Simulation summary

compound	space group	system	theory	remark	result
HfRhAgSn	F4̄3m, no. 216	same cell size and shape as TiRhAgSn	MACE-MPA-0 (machine-learned potential)	-	elastic constant C11 197.2 GPa; elastic constant C12 207.2 GPa; elastic constant C44 90.67 GPa
CoPt₂Ni	P4/mmm, no. 123	-	PBEsol+DMFT	-	largest lasting moment of a d shell in the paramagnet 1.595 μB; largest instantaneous moment of a d shell 1.917 μB; mass enhancement of the quasiparticles 3.089
ordered GeS₀.₅Se₁.₅	Cm, no. 8	As_Se center (site 3 of 3), with 16.7% arsenic	r2SCAN meta-GGA	-	net spin moment of the cell 1 μB; largest spin moment on one atom 0.392 μB
zinc-blende MgSe	F-43m	Li on Mg's site	HSE06 hybrid DFT	further charges may be stable	transition level above valence band (+1/0) 0.62 eV; transition level below conduction band (+1/0) 3.05 eV; transition level above valence band (0/-1) 0.68 eV; transition level below conduction band (0/-1) 2.98 eV
Li3TeI	P21/m	-	r2SCAN+rVV10	-	energy above hull 37 meV/atom; cohesive energy 2.98 eV/atom; density 3.39 g/cm³; formation energy with spin-orbit coupling -1.205 eV/atom
ScTi₇Fe₈	Pm3̄m, no. 221	double counting: fixed, bands: r2scan, kelvin: 600	r2SCAN+DMFT at 600 K with a fixed double counting	-	magnetic ions' share of the states at the poorer edge of the gap by DMFT, taken as 0 if there is no gap or a wide band sets it 0.00 %
Sb2Se3	C2/m	interstitial Sb	r2SCAN+rVV10 with HSE06 band edges	further charges may be stable	unpaired electrons (charge +3) 0.00; unpaired electrons (charge +2) 1
HfNb₂WN₂	P4mm, no. 99	V_Hf× center, cell size N_atoms = 24	r2SCAN meta-GGA	-	mean outward shift of the defect site's first shell of neighbours 0.047 Å; largest shift of a host atom 0.212 Å
ordered Mg₀.₇₅Hg₀.₂₅Te	P4̄3m, no. 215	F_Te center, in the growth environment that most promotes this defect	r2SCAN+rVV10 with HSE06 band edges	-	formation energy with Fermi level at valence band top (charge +1) 0.62 eV; formation energy with Fermi level at valence band top (charge 0) 2.41 eV; formation energy with Fermi level at valence band top (charge -1) 3.18 eV
BaCaMgAsP	Cmc2₁, no. 36	p-type transport	r2SCAN+SOC	The undoped crystal's own electrons and holes change the coefficient by 10 μV/K or more up to 10¹⁸ per cm³ at 900 K, and the second set's often at heavier doping and lower temperature too. Those values hang on the gap, and on giving electrons and holes the same relaxation time. r2SCAN usually makes a gap too narrow. HSE06 gives these bands a gap of 1.29 eV	Seebeck coefficient at 600 K (doping 1e+18 per cm³) 552 μV/K; Seebeck coefficient at 600 K (doping 1e+19 per cm³) 356 μV/K; Seebeck coefficient at 600 K (doping 1e+20 per cm³) 179 μV/K; Seebeck coefficient at 600 K (doping 1e+21 per cm³) 60 μV/K
TmCrTeO₆	P3̄1c, no. 163	-	r2SCAN+U and HSE06	-	highest polar longitudinal frequency 750 cm-1
Ta₃Ru₂CN₄	P3m1, no. 156	-	HSE06 hybrid DFT	-	calculated band gap 0.00 eV